First-principles data

intermetallic TiRu5 in Cmmm was studied in HSE03, where its calculated band gap equals 0.00 eV.